Simulation summary

Crystal, Symmetry, Method, Remark, Result
BaAsO3, "P1, #1", r2SCAN meta-GGA, -, energy separation between the two highest valence bands 0.66 eV
Fm-3m Co2FeAl(100) on Cmcm AgCuS(010), -, r²SCAN+rVV10, this method failed a lab check: work of separation, work of separation 2.95 J/m^2